Computed values

According to r2SCAN, LiSc2O3 (I4/mmm) has a bulk modulus of 172 GPa.
According to r2SCAN, orthorhombic Ti12In3Bi (#47) has a (ρλ)_max (worst transport axis) of 24.1 ×10⁻¹⁶ Ω m² and a spin polarization of the current of 26 %.
According to r2SCAN, Ti2NiAl3 (P63/mmc) has a magnetic Curie temperature of 306 K, a T_ord (mean field) of 550 K, a θCW of 550 K and an energy width of the spin-wave spectrum of 441 meV.
According to HSE06, the (21-1) surface of La15GdO24 (C2) (ending in 3 O over 3 O and 6 O, from the bulk band edges) has a surface electron affinity χ of 1.03 eV.
At the r²SCAN+SOC level, cubic LaMgFe4 (#216) shows a local orbital moment on La for spin quantisation along the a axis of -0.013 μB and a local orbital moment on Fe for spin quantisation along the a axis of 0.035 μB.
At the r2SCAN level, the (310) surface of ZnBe3Se4 (P-43m) (ending in Be (out of Be2Se2) over Se (out of ZnBeSe2), Be2Se (out of Be2Se2), BeSe2 (out of ZnBeSe2) and Be2Se2, from the bulk band edges) shows an E_vac − E_VBM of 6.20 eV.
At the r²SCAN with HSE06 band edges level, the point defect Va(Bi) in tetragonal AgBiCr2O8 (#82) (remark: further charges may be stable; By its imaginary polar vibration the perfect crystal would distort at 0 K, and these numbers are for the undistorted form) shows a (+1/-3) defect level above the top of the valence band of 0.65 eV and a (+1/-3) defect level below the bottom of the conduction band of 1.89 eV.
At the r2SCAN level, orthorhombic Y3MgZn (#63) shows a volume dependence of the magnetic moment, ∂ln m/∂ln V of 0.28 and a bulk modulus (K) of 48.5 GPa.
At the r2SCAN level, a (11-20)-oriented surface of hexagonal Ba3SbN (#194) shows an E_vac − E_VBM of 1.96 eV.
At the r2SCAN level, tetragonal ZrTaV2Ge2 (#99) shows a colour parameter L* of 78, a redness (a*) of 1, a CIE b* of 2 and a colour coordinate C* (CIELAB) of 2.
According to r2SCAN, BaPdPtZn (R3m) has an orbital-resolved DOS at EF for Ba 5d (eV⁻¹ per Ba atom) of 0.46, an orbital-resolved DOS at EF for Pd 4d (eV⁻¹ per Pd atom) of 0.18, an orbital-resolved DOS at EF for Pt 5d (eV⁻¹ per Pt atom) of 0.20 and an orbital-resolved DOS at EF for Zn 3d (eV⁻¹ per Zn atom) of 0.013.
At the PBEsol level, TaPd2Ni (P4/mmm) (-1.2% biaxial strain in the (001) plane) (remark: without LO-TO splitting) shows a highest optical phonon frequency at Γ of 238 cm^-1.